Simulation summary

formula & space group & theory & result \\
\hline
sodium barium silver antimonide Na2BaAg2Sb2 & R-3m, No. 166 & r2SCAN+rVV10 & unit cell volume (hexagonal axes, Z = 3) 575.0 Å³ \\
Al4Ga2AsP5 & P1, No. 1 & GGA-PBEsol & unit cell volume 248.8 Å³; number of formula units Z 1 \\
L10 PtCd & - & DFT-LDA & unit cell volume 32.21 Å³; number of formula units Z 1; volume per atom 16.10 Å³ \\
Ca2Pt3Au intermetallic & R-3m, No. 166 & r²SCAN & unit cell volume (hexagonal axes, 18 atoms) 345.9 Å³; volume per atom 19.22 Å³ \\
LaAu2In2 intermetallic & I4/mmm, No. 139 & GGA-PBEsol & unit cell volume (Z = 2) 233.7 Å³ \\
thorium germanide Th5Ge3 & P63/mcm, No. 193 & r²SCAN & unit cell volume (Z = 2) 444.8 Å³ \\
silver zinc indium sulfide AgZn2InS4 & I-4, No. 82 & r²SCAN & unit cell volume (Z = 2) 349.9 Å³; volume per atom 21.87 Å³ \\
lead titanium hafnium oxide Pb2TiHfO6 & Amm2, No. 38 & MACE-MPA-0 (machine-learned potential) & unit cell volume 279.0 Å³; number of atoms in the cell 20 \\